DFT results

We ran r2SCAN on the (100) surface of GaMo4Se4S4 (F-43m) and found that its DFT-r2SCAN adsorption energy of atomic chlorine is -0.27 eV and its r2SCAN adsorption energy of H relative to that of Cl is 0.75 eV. When dolomite-type MgSn(BO3)2 (01-12) (half a layer of B2O2 termination above 2 O) is calculated with r2SCAN, the E − E_VBM of occupied surface states is 0.52 eV and the half the trace of the surface stress tensor (tensile positive) is 0.8 N/m. We ran r2SCAN shifted to the HSE06 gap on SrAlGeH (P3m1) and found that its computed absorption onset relative to the band gap is 0.56 eV, its photon energy at which the direct absorption coefficient reaches 10 μm⁻¹ is 2.30 eV, its direct-transition absorption coefficient α(589 nm) is 7.5 per μm and its photovoltaic efficiency limit of a 0.5 μm film from direct optical transitions is 16.8 %. We ran PBEsol on Lu2InGaN4 (Amm2) and found that its minimum optical phonon frequency ω_min at the Γ point (imaginary modes negative) is 68.40 cm-1, its mean clamped-ion dielectric constant is 6.975 and its isotropically averaged refractive index n(λ → ∞) is 2.641. We ran HSE06 on C2H6Br3InSe (Pnma) and found that its computed bandgap is 4.27 eV. We ran r2SCAN on Li4Ca2MgSi2N6 (C2/m) and found that its static k value is 17.8. When Au3Ga2Al (Pmmn) is calculated with r2SCAN, the Ga-site Vzz is -8.60 ×10²¹ V/m², the η of the EFG at Ga is 0.05, the magnitude of CQ(Ga) is 35.6 MHz, the Ga NQR frequency ν_NQR (highest line) is 17.8 MHz, the Al-site Vzz is -3.04 ×10²¹ V/m² and the η of the EFG at Al is 0.04. When Tm10S19 (P42/n) is calculated with r2SCAN (remark: 4f levels left out), the energy above hull (E_hull) is 27 meV atom⁻¹ and the density ρ is 6.75 g/cc.